First-principles data

Compound	Space group	Theory	Result
Ba2LaTaO6	R-3, #148	PET-OMat-S (machine-learned potential)	volume of the unit cell (hexagonal axes, Z = 3) 497.3 Å³
Ag2ZnSnSe3S	Cm, #8	r²SCAN+rVV10	volume of the unit cell (Z = 2) 399.5 Å³
spinel hafnium(IV) nitride	-	PET-OMat-S (machine-learned potential)	volume of the unit cell (56 atoms) 744.0 Å³
A15 Nb3Ge	Pm-3n	PET-MAD-S 1.6 (machine-learned potential)	volume of the unit cell 137.7 Å³; number of formula units Z 2
Eu2TiSbO7	Ima2, #46	r2SCAN	volume of the unit cell 565.4 Å³; number of formula units Z 4; volume per atom 12.85 Å³
ZrTi2GeO8	Cmmm	PET-OMAD-S (machine-learned potential)	volume of the unit cell (Z = 2) 256.2 Å³
MgCdS2	P-4m2, #115	r²SCAN+rVV10	volume of the unit cell 94.88 Å³; number of formula units Z 1; volume per atom 23.72 Å³
CrVO4	Cmmm	r²SCAN+U	volume of the unit cell (12 atoms) 116.0 Å³
L21 Co2FeIn	-	r2SCAN	volume of the unit cell 209.8 Å³; number of formula units Z 4; volume per atom 13.11 Å³
CoAuInSb	P-1, #2	PET-OMat-S (machine-learned potential)	volume of the unit cell 324.3 Å³; number of formula units Z 4
BaNi3Cu2	P6/mmm	r2SCAN	volume of the unit cell (Z = 1) 91.71 Å³
PaZr2	P-6m2, #187	r²SCAN+rVV10	volume of the unit cell 69.75 Å³; number of formula units Z 1
Cr3SnP	P-42_1m, #113	PET-OMat-S (machine-learned potential)	volume of the unit cell 156.0 Å³; number of formula units Z 2
HfTeCl2	R3m	r2SCAN	volume of the unit cell (hexagonal axes, 12 atoms) 271.5 Å³
BaPdBi	P6_3/mmc, #194	r²SCAN+rVV10	volume of the unit cell (6 atoms) 187.1 Å³
CuAl2-type AgIn2	-	HSE06	volume of the unit cell 273.1 Å³; number of atoms in the cell 12
CdAlInO4	Imma, #74	r2SCAN	volume of the unit cell (28 atoms) 338.3 Å³
Ti2Nb5Mo	I4/mmm, #139	r2SCAN	volume of the unit cell (Z = 2) 278.8 Å³
Mg4Nb2O9	P6_3/m, #176	PBEsol	volume of the unit cell (30 atoms) 331.6 Å³; volume per atom 11.05 Å³
tantalum pentachloride (TaCl5)	P2_1/c, #14	optB88-vdW	volume of the unit cell (Z = 4) 656.4 Å³; volume per atom 27.35 Å³
LaInS2	P63/mmc	HSE06	volume of the unit cell (Z = 2) 233.0 Å³
TaPdTe5	Cmcm	r²SCAN+rVV10	volume of the unit cell 787.1 Å³; number of atoms in the cell 28; volume per atom 28.11 Å³
Cs4Pb9	I4mm, #107	PBE	volume of the unit cell 1291 Å³; number of atoms in the cell 26; volume per atom 49.67 Å³
TaMo6	I4/mmm, #139	EAM (force field)	volume of the unit cell (14 atoms) 222.6 Å³